compound  symmetry  theory  result
In2CdP3H3Se  Cmc21, no. 36  r²SCAN  formation energy from the elements -0.28 eV per atom
SnBr2 (tin(II) bromide)  Pmn21, no. 31  r²SCAN  net magnetization 0.00 μB/atom
delafossite CuInO2  R-3m  PET-MAD-S 1.6 (machine-learned potential)  orientation-averaged phonon thermal conductivity at room temperature 18.87 W/mK; lattice thermal conductivity perpendicular to the c axis at room temperature 15.50 W/mK; c-axis κ_lat at room temperature 25.59 W/mK; directionally averaged lattice thermal conductivity at room temperature without isotope scattering 19.25 W/mK
AlBAs2  P-4m2, no. 115  PBEsol  lowest zone-centre optic mode frequency (negative when imaginary) 115.8 1/cm; orientation-averaged phonon thermal conductivity at room temperature 78.62 W/mK; lattice thermal conductivity perpendicular to the c axis at room temperature 85.55 W/mK; c-axis κ_lat at room temperature 64.77 W/mK; directionally averaged lattice thermal conductivity at room temperature without isotope scattering 79.76 W/mK
Al2InAs3  Imm2, no. 44  r²SCAN  ε∞ 9.19
FeBa2O4  P21/c, no. 14  r2SCAN+U  net magnetization 0.00 μB/atom
BaAg2S2  P-3m1  r²SCAN  density 5.75 g/cm3; signed distance to the hull of all other phases (positive above) 19 meV/atom; energy of cohesion 3.79 eV per atom
Hf2CN  R3m, no. 160  PBEsol  ab-plane ρ × λ 15.71 10⁻¹⁶ Ω m²; c-axis resistivity–mean free path product 14.85 10⁻¹⁶ Ω m²
CsInTe2  I4/mcm  r2SCAN+rVV10  density 5.38 g/cm3; signed distance to the hull of all other phases (positive above) -72 meV/atom; energy of cohesion 3.03 eV per atom
AlSbO3  P-31m, no. 162  r2SCAN+D4  density 3.69 g/cm3; signed distance to the hull of all other phases (positive above) 20 meV/atom
BaSb2Se4  P21/c  r2SCAN+rVV10  net magnetization 0.00 μB/atom
LiSbBr6  R-3, no. 148  HSEsol  net magnetization 0.00 μB/atom